DFT results

(N<sub>2</sub>H<sub>6</sub>)(C<sub>2</sub>O<sub>2</sub>N<sub>8</sub>) (space group P-1) by r²SCAN+rVV10 -> carbon electric field gradient (V<sub>zz</sub>) 1.47 ×10²¹ V/m², η<sub>Q</sub>(C) 0.50, oxygen electric field gradient (V<sub>zz</sub>) 26.2 ×10²¹ V/m², η<sub>Q</sub>(O) 0.21, abs(C<sub>Q</sub>) for O 16.2 MHz, highest NQR transition frequency for O 4.83 MHz
LaNi<sub>4</sub>Ge<sub>2</sub> (lanthanum nickel germanide) (space group I4/mcm) by r2SCAN -> lanthanum electric field gradient (V<sub>zz</sub>) 19.9 ×10²¹ V/m², η<sub>Q</sub>(La) 0.00, abs(C<sub>Q</sub>) for La 99.3 MHz, highest NQR transition frequency for La 21.3 MHz, nickel electric field gradient (V<sub>zz</sub>) -2.53 ×10²¹ V/m², η<sub>Q</sub>(Ni) 0.33
Cs<sub>8</sub>O<sub>3</sub>I<sub>2</sub> (space group C2/m) by r²SCAN+rVV10 -> iodine electric field gradient (V<sub>zz</sub>) 2.36 ×10²¹ V/m², η<sub>Q</sub>(I) 0.46, abs(C<sub>Q</sub>) for I 39.3 MHz, highest NQR transition frequency for I 11.4 MHz
Ga<sub>2</sub>Br<sub>2</sub>Cl (space group P-1) by r²SCAN+rVV10 -> chlorine electric field gradient (V<sub>zz</sub>) -14.2 ×10²¹ V/m², η<sub>Q</sub>(Cl) 0.96, abs(C<sub>Q</sub>) for Cl 28.1 MHz, highest NQR transition frequency for Cl 16.1 MHz
Pb3O(OH)2I2 (space group C2/m) by r2SCAN -> hydrogen electric field gradient (V<sub>zz</sub>) 4.48 ×10²¹ V/m², η<sub>Q</sub>(H) 0.02, abs(C<sub>Q</sub>) for H 0.310 MHz, highest NQR transition frequency for H 0.234 MHz
AuNSc2Y (space group P4/mmm) by r2SCAN -> yttrium electric field gradient (V<sub>zz</sub>) -9.57 ×10²¹ V/m², η<sub>Q</sub>(Y) 0.00, scandium electric field gradient (V<sub>zz</sub>) -8.61 ×10²¹ V/m², η<sub>Q</sub>(Sc) 0.02, abs(C<sub>Q</sub>) for Sc 45.8 MHz, highest NQR transition frequency for Sc 9.81 MHz
HgGaSbTe (space group R3m) by r²SCAN+rVV10 -> gallium electric field gradient (V<sub>zz</sub>) 2.58 ×10²¹ V/m², η<sub>Q</sub>(Ga) 0.00, abs(C<sub>Q</sub>) for Ga 10.7 MHz, highest NQR transition frequency for Ga 5.33 MHz, antimony electric field gradient (V<sub>zz</sub>) -0.46 ×10²¹ V/m², η<sub>Q</sub>(Sb) 0.00
Sr<sub>5</sub>Fe<sub>3</sub>W<sub>2</sub>O<sub>15</sub> (strontium iron tungsten oxide) (space group I4/m) by r²SCAN+U -> tungsten electric field gradient (V<sub>zz</sub>) 1.31 ×10²¹ V/m², η<sub>Q</sub>(W) 0.29
Y-Rh-Cu compound Y<sub>4</sub>Rh<sub>3</sub>Cu (space group P4/mmm) by r2SCAN -> yttrium electric field gradient (V<sub>zz</sub>) 1.72 ×10²¹ V/m², η<sub>Q</sub>(Y) 0.61, copper electric field gradient (V<sub>zz</sub>) 0.26 ×10²¹ V/m², η<sub>Q</sub>(Cu) 0.00, abs(C<sub>Q</sub>) for Cu 1.36 MHz, highest NQR transition frequency for Cu 0.682 MHz
Cs<sub>2</sub>Al<sub>2</sub>O(PO<sub>4</sub>)<sub>2</sub> (space group P-1) by r2SCAN -> cesium electric field gradient (V<sub>zz</sub>) 7.08 ×10²¹ V/m², η<sub>Q</sub>(Cs) 0.65, abs(C<sub>Q</sub>) for Cs 0.587 MHz, highest NQR transition frequency for Cs 0.120 MHz, aluminum electric field gradient (V<sub>zz</sub>) -2.42 ×10²¹ V/m², η<sub>Q</sub>(Al) 0.07
CsRb<sub>3</sub>Th<sub>2</sub>Te<sub>6</sub> (cesium rubidium thorium telluride) (space group C2/m) by r²SCAN+rVV10 -> cesium electric field gradient (V<sub>zz</sub>) -8.97 ×10²¹ V/m², η<sub>Q</sub>(Cs) 0.77, abs(C<sub>Q</sub>) for Cs 0.744 MHz, highest NQR transition frequency for Cs 0.149 MHz, thorium electric field gradient (V<sub>zz</sub>) -12.9 ×10²¹ V/m², η<sub>Q</sub>(Th) 0.71
Ba2In4GaGe3 (space group P-4m2) by r2SCAN -> barium electric field gradient (V<sub>zz</sub>) -0.75 ×10²¹ V/m², η<sub>Q</sub>(Ba) 0.94, abs(C<sub>Q</sub>) for Ba 4.25 MHz, highest NQR transition frequency for Ba 2.42 MHz, gallium electric field gradient (V<sub>zz</sub>) -6.43 ×10²¹ V/m², η<sub>Q</sub>(Ga) 0.00
C15H17N3O3S (space group P-1) by r²SCAN+rVV10 -> sulfur electric field gradient (V<sub>zz</sub>) 20.6 ×10²¹ V/m², η<sub>Q</sub>(S) 0.64, abs(C<sub>Q</sub>) for S 34.6 MHz, highest NQR transition frequency for S 18.4 MHz
Li-Ce-Sn compound LiCeSn<sub>2</sub> (space group Cmcm) by r2SCAN -> lithium electric field gradient (V<sub>zz</sub>) 0.03 ×10²¹ V/m²
TiFeRh2 (space group P4/mmm) by r2SCAN -> titanium electric field gradient (V<sub>zz</sub>) -0.63 ×10²¹ V/m², η<sub>Q</sub>(Ti) 0.00, abs(C<sub>Q</sub>) for Ti 3.78 MHz, highest NQR transition frequency for Ti 0.809 MHz, iron electric field gradient (V<sub>zz</sub>) 2.78 ×10²¹ V/m², η<sub>Q</sub>(Fe) 0.00
Ca2NiRh4Sb3 (space group P-4m2) by r2SCAN -> calcium electric field gradient (V<sub>zz</sub>) 0.84 ×10²¹ V/m², η<sub>Q</sub>(Ca) 0.73, abs(C<sub>Q</sub>) for Ca 0.824 MHz, highest NQR transition frequency for Ca 0.167 MHz, nickel electric field gradient (V<sub>zz</sub>) 0.52 ×10²¹ V/m², η<sub>Q</sub>(Ni) 0.00
CsK<sub>2</sub>Ca<sub>2</sub>Cl<sub>7</sub> (cesium potassium calcium chloride) (space group I4/mmm) by r²SCAN+rVV10 -> cesium electric field gradient (V<sub>zz</sub>) 1.42 ×10²¹ V/m², η<sub>Q</sub>(Cs) 0.00, abs(C<sub>Q</sub>) for Cs 0.118 MHz, highest NQR transition frequency for Cs 0.025 MHz, potassium electric field gradient (V<sub>zz</sub>) -1.43 ×10²¹ V/m², η<sub>Q</sub>(K) 0.00
Hf-Fe-Cu compound Hf<sub>4</sub>FeCu (space group P4/mmm) by r2SCAN -> iron electric field gradient (V<sub>zz</sub>) -0.35 ×10²¹ V/m², η<sub>Q</sub>(Fe) 0.00, copper electric field gradient (V<sub>zz</sub>) -2.96 ×10²¹ V/m², η<sub>Q</sub>(Cu) 0.00, abs(C<sub>Q</sub>) for Cu 15.7 MHz, highest NQR transition frequency for Cu 7.86 MHz
Ta-Fe-Co compound Ta<sub>2</sub>FeCo<sub>3</sub> (space group R-3m) by r2SCAN -> cobalt electric field gradient (V<sub>zz</sub>) -3.73 ×10²¹ V/m², η<sub>Q</sub>(Co) 0.18, abs(C<sub>Q</sub>) for Co 37.9 MHz, highest NQR transition frequency for Co 8.09 MHz
Fe-Ni-Rh-In compound FeNiRh<sub>4</sub>In<sub>2</sub> (space group P4/mmm) by r2SCAN -> rhodium electric field gradient (V<sub>zz</sub>) -1.18 ×10²¹ V/m², η<sub>Q</sub>(Rh) 0.07
Sc<sub>3</sub>CuSe (scandium copper selenide) (space group C2/m) by r2SCAN -> copper electric field gradient (V<sub>zz</sub>) -4.91 ×10²¹ V/m², η<sub>Q</sub>(Cu) 0.12, abs(C<sub>Q</sub>) for Cu 26.1 MHz, highest NQR transition frequency for Cu 13.1 MHz, selenium electric field gradient (V<sub>zz</sub>) 5.76 ×10²¹ V/m², η<sub>Q</sub>(Se) 0.12
Ca<sub>2</sub>ScGaO (calcium scandium gallium oxide) (space group P4/mmm) by r2SCAN -> calcium electric field gradient (V<sub>zz</sub>) -2.25 ×10²¹ V/m², η<sub>Q</sub>(Ca) 0.50, abs(C<sub>Q</sub>) for Ca 2.22 MHz, highest NQR transition frequency for Ca 0.463 MHz, scandium electric field gradient (V<sub>zz</sub>) -3.25 ×10²¹ V/m², η<sub>Q</sub>(Sc) 0.00
GeTe (space group P3m1) by r²SCAN+rVV10 -> germanium electric field gradient (V<sub>zz</sub>) -4.52 ×10²¹ V/m², η<sub>Q</sub>(Ge) 0.00, abs(C<sub>Q</sub>) for Ge 21.4 MHz, highest NQR transition frequency for Ge 3.57 MHz, tellurium electric field gradient (V<sub>zz</sub>) -8.02 ×10²¹ V/m², η<sub>Q</sub>(Te) 0.00
Ag-Zn-Ga compound AgZnGa (space group I4mm) by r2SCAN -> silver electric field gradient (V<sub>zz</sub>) -6.59 ×10²¹ V/m², η<sub>Q</sub>(Ag) 0.00, zinc electric field gradient (V<sub>zz</sub>) -3.91 ×10²¹ V/m², η<sub>Q</sub>(Zn) 0.00, abs(C<sub>Q</sub>) for Zn 11.5 MHz, highest NQR transition frequency for Zn 3.46 MHz
Mg-Mn-Au compound MgMnAu<sub>4</sub> (space group P4/mmm) by r2SCAN -> magnesium electric field gradient (V<sub>zz</sub>) 0.21 ×10²¹ V/m², η<sub>Q</sub>(Mg) 0.00, abs(C<sub>Q</sub>) for Mg 0.995 MHz, highest NQR transition frequency for Mg 0.298 MHz
monoclinic ZrO<sub>2</sub> (space group P2<sub>1</sub>/c) by r2SCAN -> zirconium electric field gradient (V<sub>zz</sub>) 5.55 ×10²¹ V/m², η<sub>Q</sub>(Zr) 0.06, abs(C<sub>Q</sub>) for Zr 23.6 MHz, highest NQR transition frequency for Zr 7.08 MHz
KTl<sub>2</sub>AcBr<sub>6</sub> (potassium thallium actinium bromide) (space group P2<sub>1</sub>/c) by r²SCAN+rVV10 -> actinium electric field gradient (V<sub>zz</sub>) -3.30 ×10²¹ V/m², η<sub>Q</sub>(Ac) 0.65
CsPb(BF<sub>4</sub>)<sub>3</sub> (space group Cm) by r2SCAN -> cesium electric field gradient (V<sub>zz</sub>) -4.24 ×10²¹ V/m², η<sub>Q</sub>(Cs) 0.47, abs(C<sub>Q</sub>) for Cs 0.351 MHz, highest NQR transition frequency for Cs 0.074 MHz, lead electric field gradient (V<sub>zz</sub>) 3.97 ×10²¹ V/m², η<sub>Q</sub>(Pb) 0.72
KNaSnF<sub>6</sub> (potassium sodium tin fluoride) (space group Pna2<sub>1</sub>) by r2SCAN -> potassium electric field gradient (V<sub>zz</sub>) -0.99 ×10²¹ V/m², η<sub>Q</sub>(K) 0.90, abs(C<sub>Q</sub>) for K 1.45 MHz, highest NQR transition frequency for K 0.814 MHz, sodium electric field gradient (V<sub>zz</sub>) 0.29 ×10²¹ V/m², η<sub>Q</sub>(Na) 0.37
Sc8GaC4 (space group I4/m) by r2SCAN -> gallium electric field gradient (V<sub>zz</sub>) 4.89 ×10²¹ V/m², η<sub>Q</sub>(Ga) 0.00, abs(C<sub>Q</sub>) for Ga 20.2 MHz, highest NQR transition frequency for Ga 10.1 MHz, carbon electric field gradient (V<sub>zz</sub>) 0.81 ×10²¹ V/m², η<sub>Q</sub>(C) 0.23
Co<sub>2</sub>(TeO<sub>3</sub>)F<sub>2</sub> (space group Pnma) by r²SCAN+U -> cobalt electric field gradient (V<sub>zz</sub>) 9.44 ×10²¹ V/m², η<sub>Q</sub>(Co) 0.46, abs(C<sub>Q</sub>) for Co 95.9 MHz, highest NQR transition frequency for Co 20.1 MHz, tellurium electric field gradient (V<sub>zz</sub>) -47.9 ×10²¹ V/m², η<sub>Q</sub>(Te) 0.03
Ni<sub>2</sub>Pt<sub>2</sub>SnSi (nickel platinum tin silicide) (space group P4mm) by r2SCAN -> silicon electric field gradient (V<sub>zz</sub>) -2.52 ×10²¹ V/m², η<sub>Q</sub>(Si) 0.00